According to r²SCAN, Dy4O4Se3 (Amm2) (remark: 4f levels left out) has an energy above hull of 1 meV/atom and a density of 8.03 g/cm³.
At the r²SCAN level, rhombohedral SrPdF₆ (R3̄) shows an energy above hull of 37 meV/atom, a cohesive energy of 3.94 eV/atom and a density of 4.21 g/cm³.
According to r²SCAN, monoclinic InGa₂N₃ (Cc) has an energy above hull of 37 meV/atom, a cohesive energy of 4.17 eV/atom and a density of 6.49 g/cm³.
At the r²SCAN level, Pb2Tb2O7 (Fd-3m) (remark: 4f levels left out) shows an energy above hull of 0.0 meV/atom, a density of 9.20 g/cm³ and a formation energy with spin-orbit coupling of -2.294 eV/atom.
When HgAl2Te4 (I-4) is measured, the density is 5.81 g/cm³ (defect chalcopyrite, structure assignment uncertain). According to r2SCAN+rVV10, defect chalcopyrite HgAl₂Te₄ has an energy above hull of 0.0 meV/atom, a cohesive energy of 3.06 eV/atom, a density of 5.65 g/cm³ and a formation energy with spin-orbit coupling of -0.453 eV/atom.
At the r2SCAN+U level, orthorhombic AgNi₂GaF₈ (Cmmm) shows an energy above hull of 85 meV/atom and a density of 5.05 g/cm³.
According to r²SCAN, tetragonal KAlF₄ (P4/mmm) has an energy above hull of 15 meV/atom, a cohesive energy of 4.96 eV/atom and a density of 2.92 g/cm³.
According to r²SCAN, trigonal MgZnSe₂ (P3m1) has an energy above hull of 95 meV/atom, a cohesive energy of 3.13 eV/atom and a density of 4.57 g/cm³.
At the r²SCAN level, laurionite-type Ba(OH)Cl shows an energy above hull of 0.0 meV/atom, a cohesive energy of 4.47 eV/atom and a density of 4.34 g/cm³.
At the r²SCAN level, Li4Pu3SbS8 (R-3m) shows an energy above hull of 22 meV/atom, a cohesive energy of 4.26 eV/atom, a density of 5.55 g/cm³ and a formation energy with spin-orbit coupling of -1.601 eV/atom.
Experimentally, KGdO2 (R-3m) has a density of 5.65 g/cm³ (α-NaFeO2 type, powder, directly measured, not X-ray density). According to r²SCAN, KGdO2 (R-3m) has an energy above hull of 0.0 meV/atom, a cohesive energy of 5.56 eV/atom and a density of 5.70 g/cm³.
According to r2SCAN+U, KPb2UBr8 (P2/m) has an energy above hull of 40 meV/atom and a density of 4.81 g/cm³.
At the r2SCAN+rVV10 level, triclinic C₂₂H₂₈N₆O₈Zn (P1̄) shows an energy above hull of 160 meV/atom, a cohesive energy of 4.79 eV/atom and a density of 1.71 g/cm³.
At the r2SCAN+U+rVV10 level, orthorhombic Ti₂ICl₅ (Amm2) shows an energy above hull of 39 meV/atom, a density of 3.04 g/cm³ and a formation energy with spin-orbit coupling of -1.696 eV/atom.
At the r2SCAN+rVV10 level, monoclinic CeBr₄ (P2/c) shows an energy above hull of 52 meV/atom, a cohesive energy of 3.76 eV/atom and a density of 4.35 g/cm³.
At the r2SCAN+rVV10 level, trigonal La₂SiBr₂ (P3̄m1) shows an energy above hull of 21 meV/atom, a cohesive energy of 4.88 eV/atom and a density of 4.66 g/cm³.
At the r2SCAN+rVV10 level, Cs3KAg2As2 (Pm) shows an energy above hull of 14 meV/atom, a cohesive energy of 2.44 eV/atom and a density of 4.88 g/cm³.
According to r2SCAN+rVV10, triclinic C₁₂H₁₃N₃O (P1̄) has an energy above hull of 144 meV/atom, a cohesive energy of 4.97 eV/atom and a density of 1.38 g/cm³.
At the r2SCAN+rVV10 level, monoclinic Na₃Ti₂VTe₆ (C2/m) shows an energy above hull of 0.0 meV/atom, a cohesive energy of 3.69 eV/atom, a density of 5.16 g/cm³ and a formation energy with spin-orbit coupling of -0.919 eV/atom.
According to r²SCAN, orthorhombic K₂Ni₃Se₄ (Fmmm) has an energy above hull of 0.0 meV/atom, a cohesive energy of 3.61 eV/atom and a density of 4.49 g/cm³.
At the r²SCAN level, orthorhombic TlCuZrSe₂S (Cmcm) shows an energy above hull of 0.0 meV/atom, a cohesive energy of 4.37 eV/atom, a density of 6.60 g/cm³ and a formation energy with spin-orbit coupling of -1.062 eV/atom.
Experimentally, Nd2SiO4Se (Pbcm) has a density of 6.246 g/cm³ (orthorhombic, 111 K, X-ray density). At the r²SCAN level, orthorhombic Nd₂SiO₄Se (Pbcm) (remark: 4f levels left out) shows an energy above hull of 0.0 meV/atom and a density of 6.18 g/cm³.
At the r2SCAN+rVV10 level, orthorhombic Ca₂MgAs₂ (Cmc2₁) shows an energy above hull of 0.0 meV/atom, a cohesive energy of 3.74 eV/atom and a density of 3.38 g/cm³.
According to r²SCAN, trigonal Sr₄Ru₂O₉ (P321) has an energy above hull of 0.0 meV/atom, a cohesive energy of 5.34 eV/atom and a density of 5.30 g/cm³.
According to r2SCAN+rVV10, Ca4As2Te (Fd-3m) has an energy above hull of 107 meV/atom, a cohesive energy of 3.94 eV/atom, a density of 2.99 g/cm³ and a formation energy with spin-orbit coupling of -1.441 eV/atom.
According to r2SCAN+rVV10, Sr2SnS3 (Immm) has an energy above hull of 53 meV/atom, a cohesive energy of 4.55 eV/atom, a density of 4.09 g/cm³ and a formation energy with spin-orbit coupling of -1.780 eV/atom.
At the r2SCAN+rVV10 level, triclinic C₂₀H₂₈NiS₆ (P1̄) shows an energy above hull of 93 meV/atom, a cohesive energy of 4.51 eV/atom and a density of 1.61 g/cm³.
According to r2SCAN+rVV10, triclinic C₁₄H₂₃NOSi (P1̄) has an energy above hull of 148 meV/atom, a cohesive energy of 4.55 eV/atom and a density of 1.24 g/cm³.
At the r2SCAN+rVV10 level, monoclinic Na₃Mg₂PaTe₆ (C2/m) shows an energy above hull of 0.0 meV/atom, a cohesive energy of 3.50 eV/atom, a density of 5.22 g/cm³ and a formation energy with spin-orbit coupling of -1.097 eV/atom.
According to r2SCAN+rVV10, Cs2NaBiCl6 (Fm-3m) has an energy above hull of 0.0 meV/atom, a cohesive energy of 3.25 eV/atom, a density of 3.78 g/cm³ and a formation energy with spin-orbit coupling of -1.894 eV/atom.
According to r²SCAN, rhombohedral CsSr₂AtO₆ (R3) has an energy above hull of 53 meV/atom, a density of 5.40 g/cm³ and a formation energy with spin-orbit coupling of -1.622 eV/atom.
At the r²SCAN level, monoclinic SrAg(SeO₃)₂ (C2/c) shows an energy above hull of 58 meV/atom, a cohesive energy of 3.98 eV/atom and a density of 4.55 g/cm³.